formula	symmetry	case	functional	remark	result
melt-quenched amorphous Ge₂₁Sb₂₅Se₅₄ (at.%)	-	-	r2SCAN+rVV10	a learned potential made the glass	density 4.97 g/cm³
CoNi4Cu3	P2/m	-	DFT-r2SCAN	-	calculated band gap 0.00 eV
Cu₂HgSnSeS₃	Cm, no. 8	electron carriers	r2SCAN + SOC	The undoped crystal's own electrons and holes change the coefficient by 10 μV/K or more up to 10¹⁸ per cm³ at 300 K, up to 10¹⁹ at 600 K and up to 10¹⁹ at 900 K, and the second set's often at heavier doping and lower temperature too. Those values hang on the gap, and on giving electrons and holes the same relaxation time. r2SCAN usually makes a gap too narrow. HSE06 gives these bands a gap of 0.62 eV	Seebeck coefficient at 600 K (doping 1e+18 per cm³) -55 μV/K; Seebeck coefficient at 600 K (doping 1e+19 per cm³) -83 μV/K; Seebeck coefficient at 600 K (doping 1e+20 per cm³) -75 μV/K
KCuRuF₆	C2, no. 5	-	DFT-r2SCAN	-	calculated least direct gap 0.50 eV
ErIr₂Si₂	I4/mmm, no. 139	neutral vacancy on the Er sublattice (VEr), 25 atoms per supercell	DFT-r2SCAN	-	spin polarisation near the Fermi level -54.66 %; net spin moment of the cell 11.47 μB; largest spin moment on one atom 2.767 μB
SrV₂O₆ (strontium metavanadate)	C222, no. 21	holes	HSE06 + SOC	The holes are so heavy that they may hop rather than move in bands, which the calculation assumes	Seebeck coefficient at 300 K (doping 1e+18 per cm³) 671 μV/K; Seebeck coefficient at 300 K (doping 1e+19 per cm³) 473 μV/K; Seebeck coefficient at 300 K (doping 1e+20 per cm³) 280 μV/K; Seebeck coefficient at 300 K (doping 1e+21 per cm³) 116 μV/K
V₂Rh₃	Immm, no. 71	under 12 GPa pressure	DFT-PBEsol	-	volume 12.8 Å³/atom
Ni₁₂Al₄C	P4/mmm, no. 123	-	DFT-r2SCAN	-	electrons per atom (filled shells, Ni 3d) 8.8; band centre from the Fermi level (filled shells, Ni 3d) -2.21 eV; electrons per atom (filled shells, Al 3p) 2.4; band centre from the Fermi level (filled shells, Al 3p) -4.36 eV; electrons per atom (filled shells, C 2p) 3.5; band centre from the Fermi level (filled shells, C 2p) -6.64 eV
C₁₀H₁₀N₂O₄	P2₁/c, no. 14	-	DFT-HSE06	-	calculated least direct gap 3.42 eV; calculated band gap with spin-orbit coupling 3.42 eV
FeAl₂F₉	P-3m1, no. 164	(10-10) slab, half a layer of F termination above AlF, 2 F and FeF, from the bulk band edges	r2SCAN+U	-	surface electron affinity 7.16 eV
Pb2Bi2O7	Cm	-	DFT-r2SCAN	-	energy above hull 65 meV/atom; cohesive energy 3.80 eV/atom; density 9.74 g/cm³; formation energy with spin-orbit coupling -0.935 eV/atom
NbSi	Cmcm, no. 63	temperature: 300	self-consistent phonons (a learned potential corrected by r2SCAN, on DFT's structure as the potential relaxed it when warm)	-	lowest static frequency in the superlattice at 300 K by SCPH in a potential corrected to r2SCAN 47 cm⁻¹; static frequency of the softest mode that doubles the cell at 300 K by SCPH in a potential corrected to r2SCAN 56 cm⁻¹; static frequency of the lowest optical mode at Γ at 300 K by SCPH in a potential corrected to r2SCAN 187 cm⁻¹; anharmonicity σ, with zero-point motion, at 300 K by SCPH in a potential corrected to r2SCAN 0.31; volume at 300 K by SCPH in a potential corrected to r2SCAN 15.49 Å³ per atom; vibrational free energy at 300 K by SCPH in a potential corrected to r2SCAN 16.8 meV per atom
In₄Ga₄GeSiTe₈	P-4, no. 81	temperature: 600, bands: hse06, carriers: electrons, doping: 19	phonons at Γ and the response to a field (r2SCAN+rVV10)	-	static permittivity, as AMSET was given it 13.0; polar phonon's effective energy 20 meV
Pb2CoTeO6	R-3	-	r2SCAN+U	-	field gradient Vzz (Te) 0.191 ×10²¹ V/m²; field gradient's asymmetry (Te) 0.72; field gradient Vzz (O) 11.2 ×10²¹ V/m²; field gradient's asymmetry (O) 0.03; quadrupole coupling size (O) 6.92 MHz; highest NQR line (O) 2.08 MHz
Ta₄NiAs	I422, no. 97	-	DFT-r2SCAN	-	mean Bader basin volume (Ta) 16.2 Å³; mean Bader basin volume (Ni) 14.0 Å³; mean Bader basin volume (As) 17.4 Å³
Cs₂RbNiBr₆	P-3m1, no. 164	-	r2SCAN+U+rVV10	-	electrons per atom (filled shells, Cs 5p) 6.0; band centre from the Fermi level (filled shells, Cs 5p) -6.85 eV; electrons per atom (filled shells, Rb 4p) 6.0; band centre from the Fermi level (filled shells, Rb 4p) -9.62 eV; electrons per atom (filled shells, Ni 3d) 8.3; band centre from the Fermi level (filled shells, Ni 3d) -3.47 eV
Cs4CdNi3F12	R-3m	Pt substituting for Ni (site 1 of 2), 1 in 6	r2SCAN+rVV10	-	net spin moment of the cell 8 μB; largest spin moment on one atom 1.747 μB
Ba₂PtSn₆	P-3m1, no. 164	-	DFT-r2SCAN	-	absorption of a small sphere in water (400 to 700 nm) 15 μm²/μm³; absorption of a small sphere in water (700 to 1350 nm) 4.8 μm²/μm³
ZrPd₂Au	I4/mmm, no. 139	under 20 GPa pressure	HISS+SOC	-	volume 15.2 Å³/atom
RbPrSe₂(10-14) (R-3m)/OsSb₂(110) (Pnnm)	-	-	r2SCAN+rVV10 with HSE06 band edges	4f levels left out	valence offset (film less substrate) -0.87 eV; conduction offset (film less substrate) 0.76 eV
Sc₂NiIrAl₄	Amm2, no. 38	-	DFT-r2SCAN	-	unscreened plasma energy of free electrons 3.97 eV; least unscreened plasma energy over polarisations 3.20 eV; lowest plasmon 16.73 eV; plasmonic quality −ε1/ε2 at 633 nm 0.09; sunlight absorbed by an opaque piece 43 %; daylight through a 10 nm film 27 %
Cu₆TaVS₈	P-4m2, no. 115	electron carriers	r2SCAN + SOC	The undoped crystal's own electrons and holes change the coefficient by 10 μV/K or more up to 10¹⁸ per cm³ at 900 K, and the second set's often at heavier doping and lower temperature too. Those values hang on the gap, and on giving electrons and holes the same relaxation time. r2SCAN usually makes a gap too narrow. HSE06 gives these bands a gap of 2.14 eV	Seebeck coefficient at 900 K (doping 1e+18 per cm³) -580 μV/K; Seebeck coefficient at 900 K (doping 1e+19 per cm³) -564 μV/K; Seebeck coefficient at 900 K (doping 1e+20 per cm³) -368 μV/K; Seebeck coefficient at 900 K (doping 1e+21 per cm³) -175 μV/K
C14H12N2O4Pb	P-1	-	r2SCAN+rVV10	-	distance to the next valence band 0.01 eV
AgAlBr₃Cl	P1, no. 1	-	r2SCAN+rVV10	-	energy above hull 12 meV/atom; cohesive energy 3.21 eV/atom; density 3.80 g/cm³